Y-Ag-Al compound YAg5Al2 in Immm
functional: DFT (r2SCAN)
mean Bader basin volume (Y): 17.2 Å³
mean Bader basin volume (Ag): 21.9 Å³
mean Bader basin volume (Al): 12.5 Å³

vanadium sulfide V2S3 in R-3c, at 6 GPa
functional: PET-MAD-S 1.6 (machine-learned potential)
lowest optical phonon at the zone centre (negative if imaginary): 163.2 cm⁻¹

DyCuPb in P63mc
functional: DFT (r2SCAN)
plasma energy (a): 2.3 eV
plasma energy (c): 1.4 eV

Cd3ZnTe4 in P-43m, Te vacancy
functional: hybrid DFT (HSE06)
transition level above valence band (+2/0): 0.86 eV
transition level below conduction band (+2/0): 0.86 eV

Sn2BiSbTe5 in R3m
functional: rVV10
shear modulus (Hill average): 12.29 GPa
Young's modulus (Hill average): 32.48 GPa
elastic constant C11: 55.09 GPa
elastic constant C12: 23.37 GPa
elastic constant C13: 20.36 GPa
elastic constant C33: 38.92 GPa

BaO(110) with a Co(0001) overlayer
functional: r²SCAN+rVV10 with HSE06 band edges
electron barrier: 0.24 eV

vanadium gallium boride V5GaB2 in I4/mcm
functional: DFT (r2SCAN)
field gradient Vzz (Ga): 0.63 ×10²¹ V/m²
field gradient's asymmetry (Ga): 0.00
quadrupole coupling size (Ga): 2.59 MHz
highest NQR line (Ga): 1.30 MHz
field gradient Vzz (B): 0.43 ×10²¹ V/m²
field gradient's asymmetry (B): 0.09

titanium tin antimonide Ti6Sn2Sb in P-62m
functional: DFT (r2SCAN)
elastic constant (C11): 181 GPa
elastic constant (C12): 102 GPa
elastic constant (C13): 93.9 GPa
elastic constant (C33): 138 GPa
elastic constant (C44): 58.3 GPa